Calculated properties

According to r²SCAN, the (100) facet of lithium zinc fluoride Li₃Zn₂F₇ in Cmc2₁ has a surface ionization energy of 7.67 eV.

At the r2SCAN+U level, the (010) facet of Ni₃Se₄O₁₀Cl₂ in C2/m (top layer a half layer of NiCl₂, then 3 O, from the bulk band edges) shows a surface ionization energy of 7.04 eV.

At the r²SCAN level, the (001) surface of LiTa3O8 in P21/c shows a surface ionization energy of 8.93 eV.

At the HSE06 level, the (110) surface of LaOS in Cmce (ending in La over S, from the bulk band edges) shows a surface ionization energy of 3.67 eV.

According to r²SCAN, Al substituting for Mo (site 3 of 3) in a sheet of W2Mo3S2Se8 (1 in 6) has an ionization potential of 5.35 eV.

According to r²SCAN, the (010) facet of magnesium aluminum titanium oxide MgAl₂Ti₃O₁₀ in Amm2 has a surface ionization energy of 6.47 eV.

At the PBEsol level, the (100) facet of indium gallium phosphide In₅GaP₆ in C2 (6.2 Å slab) shows a surface ionization energy of 5.22 eV.

At the HSE06 level, the (10-11) surface of CaAs2O6 in P-31m (ending in O over O and As, from the bulk band edges) shows a surface ionization energy of 9.12 eV.

At the HSE06 level, the (101) facet of barium zirconium titanium oxide Ba₄Zr₃TiO₁₂ in P4/mmm (top layer a half layer of BaO, then ZrO₂ and BaO, from the bulk band edges) shows a surface ionization energy of 5.21 eV.

At the r²SCAN level, the (100) facet of magnesium zinc fluoride MgZn₂F₆ in P4₂/mnm (top layer 3 F, then MgZn₂, from the bulk band edges) shows a surface ionization energy of 9.34 eV.

According to HSE06, the (101) surface of BaGe2 in Pnma (ending in Ge over BaGe3, from the bulk band edges) has a surface ionization energy of 3.89 eV.

At the HSE12s level, the (11-20) surface of BaFeO6I in P312 (7.9 Å film) (remark: not the ground state) shows a surface ionization energy of 7.01 eV.